Computed values

| Compound | Space group | Theory | Result |
|---|---|---|---|
| TiV6Fe2 | C2/m | r2SCAN | V–Fe nearest-neighbor distance 2.48 Å; closest V–V contact distance 2.51 Å; Ti–Fe nearest-neighbor distance 2.55 Å |
| ZnMo4GeC2 | P-6m2, #187 | r2SCAN | Mo–C nearest-neighbor distance 2.10 Å; Mo–Ge nearest-neighbor distance 2.66 Å; Mo–Zn nearest-neighbor distance 2.79 Å |
| PtTi4C2 | Cmcm, #63 | r2SCAN | Ti–C nearest-neighbor distance 2.12 Å; Ti–Pt nearest-neighbor distance 2.52 Å |
| SrZnBiF | P4/nmm | r2SCAN | Sr–F nearest-neighbor distance 2.53 Å; Zn–Bi nearest-neighbor distance 2.80 Å |
| ZnBa3 | Cmcm, #63 | r²SCAN+rVV10 | Ba–Zn nearest-neighbor distance 3.48 Å |
| AuCuSr2 | P21/m, #11 | r2SCAN | Cu–Au nearest-neighbor distance 2.67 Å; Sr–Cu nearest-neighbor distance 3.19 Å |
| C10H11CrNO2 | P21/m, #11 | r²SCAN+rVV10 | H–C nearest-neighbor distance 1.08 Å; C–O nearest-neighbor distance 1.17 Å; N–C nearest-neighbor distance 1.29 Å; Cr–C nearest-neighbor distance 1.73 Å |
| FeAl2O4 (iron aluminate) | I41/amd, #141 | r²SCAN+U | Al–O nearest-neighbor distance 1.92 Å; Fe–O nearest-neighbor distance 1.99 Å |
| CaSc2Ga9 | P4/mmm | r2SCAN | closest Ga–Ga contact distance 2.87 Å; Sc–Ga nearest-neighbor distance 2.87 Å; Ca–Ga nearest-neighbor distance 2.93 Å |
| Mn3Li5O8 | P1, #1 | r²SCAN+U | Mn–O nearest-neighbor distance 1.85 Å; Li–O nearest-neighbor distance 1.94 Å |
| Sn2Ag15Ba2 | R-3m, #166 | r2SCAN | closest Ag–Ag contact distance 2.82 Å; closest Sn–Sn contact distance 2.83 Å; Ba–Ag nearest-neighbor distance 3.47 Å |
| SrPd2InGa | P4/nmm | r2SCAN | Pd–Ga nearest-neighbor distance 2.51 Å; Pd–In nearest-neighbor distance 2.77 Å; Sr–Pd nearest-neighbor distance 3.34 Å |
| NpCs4Cl7 | C2/m, #12 | r²SCAN+rVV10 | Np–Cl nearest-neighbor distance 2.69 Å; Cs–Cl nearest-neighbor distance 3.33 Å |
| CH3Cl | Cmc21, #36 | r²SCAN+rVV10 | C–H nearest-neighbor distance 1.09 Å; C–Cl nearest-neighbor distance 1.80 Å |
| Ni2FePdO6 | R3 | r2SCAN | Fe–O nearest-neighbor distance 1.91 Å; Ni–O nearest-neighbor distance 1.94 Å; Pd–O nearest-neighbor distance 2.01 Å |
| Au2Mg5 | Ibam, #72 | r2SCAN | Mg–Au nearest-neighbor distance 2.74 Å |
| AlSiAsSe | P3m1, #156 | r²SCAN+rVV10 | Si–As nearest-neighbor distance 2.40 Å; Al–Se nearest-neighbor distance 2.43 Å |
| Co2TeO3Br2 | Pccn, #56 | r²SCAN+U+rVV10 | Te–O nearest-neighbor distance 1.89 Å; Co–O nearest-neighbor distance 1.93 Å; Co–Br nearest-neighbor distance 2.40 Å |
| YBe2B5O11 | Pna21, #33 | r2SCAN | B–O nearest-neighbor distance 1.34 Å; Be–O nearest-neighbor distance 1.59 Å; Y–O nearest-neighbor distance 2.28 Å |
| SnPdLi4 | Cmcm, #63 | r2SCAN | closest Li–Li contact distance 2.60 Å; Pd–Sn nearest-neighbor distance 2.68 Å |
| Sn6Ir4Ca | I-42m, #121 | r2SCAN | Ir–Sn nearest-neighbor distance 2.59 Å; Ca–Ir nearest-neighbor distance 3.23 Å |
| Ag3Pd7 | C2/m, #12 | r2SCAN | closest Pd–Pd contact distance 2.77 Å; Pd–Ag nearest-neighbor distance 2.78 Å |
| BiIr2Zr2Sb | Pm, #6 | r2SCAN | Zr–Ir nearest-neighbor distance 2.70 Å; Ir–Sb nearest-neighbor distance 2.72 Å; Ir–Bi nearest-neighbor distance 2.77 Å |
| La2Fe5B4 | C2/m | r2SCAN | closest B–B contact distance 1.69 Å; Fe–B nearest-neighbor distance 2.10 Å; La–B nearest-neighbor distance 2.87 Å |